Computed values

r2SCAN gives Sc4CoRh2Au (R-3m, #166) an energy above hull of 56 meV/atom, a cohesive energy of 5.18 eV/atom, a states at Fermi level of 0.55 per eV per atom, an unenhanced Sommerfeld coefficient of 10.40 mJ/(mol K²), a density of 7.77 g/cm³ and a formation energy with spin-orbit coupling of -0.793 eV/atom.

r2SCAN predicts that MgAu7 (I4/mmm, #139) has an energy above hull of 0.0 meV/atom, a cohesive energy of 3.42 eV/atom, a states at Fermi level of 0.26 per eV per atom, an unenhanced Sommerfeld coefficient of 4.88 mJ/(mol K²), a density of 16.75 g/cm³ and a formation energy with spin-orbit coupling of -0.214 eV/atom.

r2SCAN+rVV10 predicts that Cs2NaGeAs2 (Ibam, #72) has an energy above hull of 63 meV/atom, a cohesive energy of 2.63 eV/atom, a states at Fermi level of 0.27 per eV per atom, an unenhanced Sommerfeld coefficient of 3.84 mJ/(mol K²) and a density of 4.51 g/cm³.

r2SCAN predicts that chromium arsenide (CrAs) (P6_3/mmc, #194) has an energy above hull of 0.0 meV/atom, a cohesive energy of 3.58 eV/atom, a states at Fermi level of 0.32 per eV per atom, an unenhanced Sommerfeld coefficient of 1.54 mJ/(mol K²) and a density of 6.31 g/cm³. In the lab, CrAs (B31 (MnP type), Pnma) shows a density of 6.81 g/cm³. In the lab, CrAs (MnP type, Pnma) shows a Sommerfeld coefficient of 9.1 mJ/(mol K²) (polycrystal, specific heat).

r2SCAN predicts that Ba4GaSn3 (Pmm2, #25) has an energy above hull of 32 meV/atom, a cohesive energy of 3.35 eV/atom, a states at Fermi level of 0.39 per eV per atom, an unenhanced Sommerfeld coefficient of 7.36 mJ/(mol K²), a density of 5.18 g/cm³ and a formation energy with spin-orbit coupling of -0.756 eV/atom.

r2SCAN gives KRu2O6 (P-31m, #162) an energy above hull of 36 meV/atom, a cohesive energy of 4.58 eV/atom, a states at Fermi level of 0.19 per eV per atom, an unenhanced Sommerfeld coefficient of 4.05 mJ/(mol K²) and a density of 4.12 g/cm³.

r2SCAN predicts that Zr3RhPdAuZn3 (P-6, #174) has an energy above hull of 8 meV/atom, a cohesive energy of 4.45 eV/atom, a states at Fermi level of 0.51 per eV per atom, an unenhanced Sommerfeld coefficient of 10.89 mJ/(mol K²), a density of 9.30 g/cm³ and a formation energy with spin-orbit coupling of -0.636 eV/atom.

r2SCAN gives Sc4Ru2RhSn (R-3m, #166) an energy above hull of 40 meV/atom, a cohesive energy of 5.40 eV/atom, a states at Fermi level of 0.31 per eV per atom, an unenhanced Sommerfeld coefficient of 5.76 mJ/(mol K²), a density of 7.09 g/cm³ and a formation energy with spin-orbit coupling of -0.727 eV/atom.

r2SCAN gives V5Cr4Fe (P4/mmm) an energy above hull of 14 meV/atom, a cohesive energy of 4.22 eV/atom, a states at Fermi level of 0.71 per eV per atom, an unenhanced Sommerfeld coefficient of 16.7 mJ/(mol K²) and a density of 6.78 g/cm³.

r2SCAN gives ScTi3Ga3 (P6_3/m, #176) an energy above hull of 112 meV/atom, a cohesive energy of 4.25 eV/atom, a states at Fermi level of 0.48 per eV per atom, an unenhanced Sommerfeld coefficient of 7.91 mJ/(mol K²) and a density of 5.61 g/cm³.

r2SCAN+rVV10 predicts that Th5GeSb4 (I4/m, #87) has an energy above hull of 9 meV/atom, a cohesive energy of 5.76 eV/atom, a states at Fermi level of 0.65 per eV per atom, an unenhanced Sommerfeld coefficient of 15.4 mJ/(mol K²), a density of 9.14 g/cm³ and a formation energy with spin-orbit coupling of -1.068 eV/atom.

r2SCAN gives BaAu2Al3 (C2/m, #12) an energy above hull of 43 meV/atom, a cohesive energy of 3.84 eV/atom, a states at Fermi level of 0.39 per eV per atom, an unenhanced Sommerfeld coefficient of 5.58 mJ/(mol K²), a density of 7.55 g/cm³ and a formation energy with spin-orbit coupling of -0.594 eV/atom.

r2SCAN gives GdIr3B2 (P6/mmm, #191) an energy above hull of 10 meV/atom, a cohesive energy of 7.03 eV/atom, a states at Fermi level of 0.14 per eV per atom, an unenhanced Sommerfeld coefficient of 2.04 mJ/(mol K²), a density of 15.62 g/cm³ and a formation energy with spin-orbit coupling of -0.718 eV/atom.

r2SCAN predicts that LaRh2Cu3 (P6/mmm, #191) has an energy above hull of 79 meV/atom, a cohesive energy of 4.70 eV/atom, a states at Fermi level of 0.82 per eV per atom, an unenhanced Sommerfeld coefficient of 11.58 mJ/(mol K²) and a density of 9.27 g/cm³.

r2SCAN gives Sc4Mg3Co (P4/mmm) an energy above hull of 13 meV/atom, a cohesive energy of 3.37 eV/atom, a states at Fermi level of 0.57 per eV per atom, an unenhanced Sommerfeld coefficient of 10.72 mJ/(mol K²) and a density of 3.01 g/cm³.

r2SCAN predicts that Ni2TiSi (P6_3/mmc, #194) has an energy above hull of 43 meV/atom, a cohesive energy of 5.37 eV/atom, a states at Fermi level of 0.74 per eV per atom, an unenhanced Sommerfeld coefficient of 7.00 mJ/(mol K²) and a density of 6.50 g/cm³.

r2SCAN gives Ca8IrGa2 (C2/m, #12) an energy above hull of 46 meV/atom, a cohesive energy of 2.99 eV/atom, a states at Fermi level of 0.76 per eV per atom, an unenhanced Sommerfeld coefficient of 19.7 mJ/(mol K²), a density of 3.36 g/cm³ and a formation energy with spin-orbit coupling of -0.301 eV/atom.

r2SCAN predicts that Hf2TiPd4P4 (Pm, #6) has an energy above hull of 19 meV/atom, a cohesive energy of 5.28 eV/atom, a states at Fermi level of 0.10 per eV per atom, an unenhanced Sommerfeld coefficient of 2.6 mJ/(mol K²), a density of 8.95 g/cm³ and a formation energy with spin-orbit coupling of -0.967 eV/atom.

r2SCAN+rVV10 gives RbAmTe2 (P63/mmc) an energy above hull of 4 meV/atom, a cohesive energy of 3.54 eV/atom, a states at Fermi level of 0.75 per eV per atom, an unenhanced Sommerfeld coefficient of 7.04 mJ/(mol K²), a density of 6.28 g/cm³ and a formation energy with spin-orbit coupling of -1.441 eV/atom.

r2SCAN gives Zr4MnZn3 (P4/mmm, #123) an energy above hull of 39 meV/atom, a cohesive energy of 4.04 eV/atom, a states at Fermi level of 0.55 per eV per atom, an unenhanced Sommerfeld coefficient of 10.32 mJ/(mol K²) and a density of 6.91 g/cm³.

r2SCAN gives NbW5Mo2 (I4/mmm, #139) an energy above hull of 24 meV/atom, a cohesive energy of 7.22 eV/atom, a states at Fermi level of 0.42 per eV per atom, an unenhanced Sommerfeld coefficient of 7.92 mJ/(mol K²), a density of 15.58 g/cm³ and a formation energy with spin-orbit coupling of -0.021 eV/atom.

r2SCAN predicts that ZrMnNi4 (F-43m, #216) has an energy above hull of 0.0 meV/atom, a cohesive energy of 4.98 eV/atom, a states at Fermi level of 0.62 per eV per atom, an unenhanced Sommerfeld coefficient of 8.76 mJ/(mol K²) and a density of 8.24 g/cm³.

r2SCAN gives Y3ScCu2 (Pmc2_1, #26) an energy above hull of 84 meV/atom, a cohesive energy of 4.12 eV/atom, a states at Fermi level of 0.71 per eV per atom, an unenhanced Sommerfeld coefficient of 10.02 mJ/(mol K²) and a density of 5.00 g/cm³.

r2SCAN predicts that Pt11Al5 (P2/m, #10) has an energy above hull of 6 meV/atom, a cohesive energy of 5.88 eV/atom, a states at Fermi level of 0.35 per eV per atom, an unenhanced Sommerfeld coefficient of 13.1 mJ/(mol K²), a density of 16.17 g/cm³ and a formation energy with spin-orbit coupling of -0.826 eV/atom.

r2SCAN gives Rb2NpIr3O12 (R-3m, #166) an energy above hull of 22 meV/atom, a cohesive energy of 4.93 eV/atom, a states at Fermi level of 0.26 per eV per atom, an unenhanced Sommerfeld coefficient of 11.2 mJ/(mol K²), a density of 7.16 g/cm³ and a formation energy with spin-orbit coupling of -1.564 eV/atom.

r2SCAN+rVV10 predicts that Ce2UP3 (P-3m1, #164) has an energy above hull of 10 meV/atom, a cohesive energy of 5.80 eV/atom, a states at Fermi level of 0.85 per eV per atom, an unenhanced Sommerfeld coefficient of 12.00 mJ/(mol K²), a density of 6.89 g/cm³ and a formation energy with spin-orbit coupling of -1.583 eV/atom.

r2SCAN predicts that Cr2Ni6Pt (C2/m, #12) has an energy above hull of 79 meV/atom, a cohesive energy of 4.54 eV/atom, a states at Fermi level of 1.13 per eV per atom, an unenhanced Sommerfeld coefficient of 23.85 mJ/(mol K²), a density of 10.42 g/cm³ and a formation energy with spin-orbit coupling of -0.028 eV/atom.

r2SCAN+U gives Sr2NiPtO6 (P2_1/c, #14) an energy above hull of 40 meV/atom, a states at Fermi level of 0.34 per eV per atom, an unenhanced Sommerfeld coefficient of 8.0 mJ/(mol K²), a density of 7.11 g/cm³ and a formation energy with spin-orbit coupling of -1.821 eV/atom.

r2SCAN predicts that LaMn6Ge6 (Immm, #71) has an energy above hull of 102 meV/atom, a cohesive energy of 3.83 eV/atom, a states at Fermi level of 0.35 per eV per atom, an unenhanced Sommerfeld coefficient of 10.7 mJ/(mol K²) and a density of 6.95 g/cm³.

r2SCAN+U predicts that NiPtPoO6 (P4_2nm, #102) has an energy above hull of 20 meV/atom, a states at Fermi level of 0.13 per eV per atom, an unenhanced Sommerfeld coefficient of 2.79 mJ/(mol K²), a density of 8.91 g/cm³ and a formation energy with spin-orbit coupling of -0.830 eV/atom.

r2SCAN gives Pd3In2Se2 (R-3m) an energy above hull of 69 meV/atom, a cohesive energy of 3.66 eV/atom, a states at Fermi level of 0.41 per eV per atom, an unenhanced Sommerfeld coefficient of 6.86 mJ/(mol K²) and a density of 8.45 g/cm³.

r2SCAN predicts that CuTi2Se4 (C2/m, #12) has an energy above hull of 41 meV/atom, a cohesive energy of 4.41 eV/atom, a states at Fermi level of 0.53 per eV per atom, an unenhanced Sommerfeld coefficient of 8.75 mJ/(mol K²) and a density of 5.75 g/cm³.